Q: What does hybrid DFT (HSE06) give for the Zn 2p3/2 core level of zinc-blende ZnSe [F-43m]?
A: The binding energy with respect to the top of the valence band is 1018.24 eV.

Task: estimate the DFT (r2SCAN) result for PuOsB₄ [Pbam, no. 55].
Answer: elastic tensor component C44 195 GPa, elastic tensor component C55 215 GPa and elastic tensor component C66 219 GPa

Q: What does r2SCAN+rVV10 give for amorphous Si₀.₉₁₃N₀.₀₈₇:H (8 at.% H, ρ = 2.337 g/cm³) (remark: a learned potential made the glass)?
A: The harmonic phonon specific heat at 500 K is 0.881 J/(g K) and the harmonic phonon specific heat at 600 K is 0.911 J/(g K).

Q: What does r2SCAN+rVV10 give for KTl₂ReBr₈ [P2/m, no. 10]?
A: The on-site magnetic moment m_Tl is -0.05 μB and the on-site magnetic moment m_Re is 1.60 μB.

Task: estimate the r2SCAN + SOC result for CrP2O6 [C2/c].
Answer: orbital moment μL of Cr for b-axis magnetisation -0.030 μB and μ_orb of Cr (spins ∥ [1 0 −0.71]) -0.030 μB

Q: What does DFT (r2SCAN) give for Sc₂RhIrGa₄ [Amm2, no. 38]?
A: The average volume of scandium atoms by Bader partitioning is 11.3 Å^3, the average volume of rhodium atoms by Bader partitioning is 21.4 Å^3, the average volume of iridium atoms by Bader partitioning is 24.2 Å^3 and the average volume of gallium atoms by Bader partitioning is 16.2 Å^3.

Q: What does r2SCAN+rVV10 give for the body-centered tetragonal In (101)/trigonal CaIr₂P₂ (0001) interface (remark: this method failed a lab check: work of separation)?
A: The W_sep is 1.65 J m-2.

Task: estimate the HSE06+D3 result for CdClI [P2₁/m, no. 11].
Answer: cell parameter a 6.878 Å, unit-cell parameter b 4.116 Å, c lattice constant 6.953 Å, volumetric mass density 4.666 g/cm^3, avg. NN distance rNN 2.741 Å and lattice parameter β (conventional cell) 96.46 °

Q: What does r2SCAN with HSE06 band edges give for O vacancy in PbUO2(SeO3)2 [Pmc21] (site 4c at 0.35 0.35 0.61) (remark: further charges may be stable)?
A: The (0/2+) thermodynamic transition level above the valence band edge is 1.88 eV and the (0/2+) thermodynamic transition level below the conduction band edge is 1.67 eV.

Task: estimate the PET-MAD-S 1.6 (machine-learned potential) result for CaMo₂O₅ [P2₁/m, no. 11] (under biaxial strain of -1.5% in the (100) plane).
Answer: strain energy Es 4.763 meV per atom and direction-averaged in-plane stress σip (positive for tension) -3.904 GPa

Q: What does r2SCAN+rVV10 with HSE06 band edges give for R3m Ga3PO7(11-20) on P42/mnm MgSb2O6(001)?
A: The valence-band edge of Ga₃PO₇ above that of MgSb₂O₆ is -1.11 eV and the conduction-band edge of Ga₃PO₇ above that of MgSb₂O₆ is 1.08 eV.

Q: What does DFT (r2SCAN) give for Ag₄Au₃Zn [Immm, no. 71]?
A: The DOS(EF) (with SOC) is 0.28 per eV per atom.

Task: estimate the MACE-MPA-0 (machine-learned potential) result for neutral V_Cu (10-fold site) in LaNiCu₂ [R3m, no. 160] (pure-element reservoirs, 32-atom supercell).
Answer: ΔEf 0.71 eV

Task: estimate the DFT (r2SCAN) result for La₈AuGa₂ [C2/m, no. 12].
Answer: ρ × λ (worst axis) 40.5 ×10⁻¹⁶ Ω m²

Q: What does r2SCAN+rVV10 give for C₇H₈BrCuNO [P1̄, no. 2]?
A: The E_hull is 221 meV per atom, the cohesive energy Ec is 4.69 eV atom⁻¹ and the volumetric mass density is 2.28 g/cm^3.

Q: What does DFT (r2SCAN) give for Cu₂AuGe [Pnma, no. 62]?
A: The number of 3d electrons per copper atom in filled states is 9.8, the occupied Cu 3d band center relative to the Fermi level is -3.11 eV, the number of 5d electrons per gold atom in filled states is 9.6, the occupied Au 5d band center relative to the Fermi level is -5.23 eV, the number of 4s electrons per germanium atom in filled states is 1.7 and the occupied Ge 4s band center relative to the Fermi level is -8.71 eV.

Q: What does DFT-PBEsol give for Sr₃STe₂ [P3̄m1, no. 164]?
A: The heat of formation is -1.86 eV atom⁻¹.

Q: What does r2SCAN with HSE06 band edges give for Ta2AlC on AlGaN2(000-1) (remark: this method failed its lab check)?
A: The barrier height ΦBn is 1.87 eV and the barrier height ΦBp is 2.31 eV.

Q: What does r2SCAN+rVV10 give for Co(0001) on TaSi2(11−21) (C40 structure) (remark: this method failed its lab check)?
A: The W_sep is 4.26 J m-2, the adhesion energy Wad (capped at twice the metal's surface energy) is 4.26 J m-2 and the θc is 48 °.

Task: estimate the r2SCAN+rVV10 result for Sr3GeI8 [C222].
Answer: ⟨q_Bader⟩(Sr) 1.54 e, ⟨q_Bader⟩(Ge) 0.78 e and ⟨q_Bader⟩(I) -0.67 e

Q: What does r2SCAN+rVV10 with HSE06 band edges give for the cubic GaAs (100)/cubic GaP (100) interface, coincidence cell 2?
A: The valence-band edge of GaAs above that of GaP is 0.53 eV.

Q: What does PBEsol+DMFT give for Ru₂Ir₄CoCu [C222, no. 21]?
A: The long-time d-shell moment in the paramagnet (maximum over sites) is 0.462 μB, the largest unscreened (instantaneous) d-shell local moment is 1.574 μB and the m*/m_band is 1.235.

Task: estimate the DFT (r2SCAN) result for BeSiS₃ [P4₂/mnm, no. 136].
Answer: atomic volume 18.9 A^3/atom

Q: What does phonons at Γ and the response to a field (r2SCAN+rVV10) give for ZnBe3Se4 [P-43m]?
A: The ε_static as supplied to AMSET is 8.0 and the ħω_po is 53 meV.

Q: What does DFT (r2SCAN) give for Ba₃ZnGa₄ [Pmmn, no. 59]?
A: The intensity reflection coefficient at 450 nm is 48 %, the intensity reflection coefficient at 550 nm is 52 %, the intensity reflection coefficient at 633 nm is 49 % and the intensity reflection coefficient at 650 nm is 49 %.

Q: What does r2SCAN+U give for Pu₂O₅ [C2/c, no. 15]?
A: The atomic volume is 16.1 A^3/atom.

Task: estimate the r2SCAN+rVV10 result for C₈H₁₆Br₄S₄Sn [Cmcm, no. 63].
Answer: bulk/shear modulus ratio 1.78, longitudinal sound velocity 3.15 km s⁻¹, transverse elastic wave velocity vt 1.79 km s⁻¹, Debye sound velocity vD 1.99 km s⁻¹, Debye temp. 253 K and κ_min 0.68 W/mK

Task: estimate the r2SCAN+U result for Ba3CaFe2O9 [P63/mmc].
Answer: mean Fe spin magnetic moment including the spin polarization it induces 3 μB

Q: What does hybrid DFT (HSE06) give for Ge6SnSe8 [R-3] (+1.2% shear strain between [1-100] and [0001])?
A: The calculated electronic band gap is 0.86 eV.

Q: What does DFT (r2SCAN) give for ordered MgHf₀.₅Zr₀.₅N₂ [P2/m, no. 10]?
A: The b-axis electron effective mass is 0.37 m_0, the electron effective mass at 4° from the normal to the ab plane is 0.38 m_0 and the electron effective mass along a direction 4° from [100] is 0.42 m_0.

Task: estimate the hybrid DFT (HSE06) result for Al_Ge–Ga_Ge in germanium (Ge).
Answer: net magnetic moment of the defect with charge -1 1 μB

Task: estimate the DFT (r2SCAN) result for Ba2B2O5 [P21/c].
Answer: calculated smallest valence-to-conduction band separation at the same k-point 4.41 eV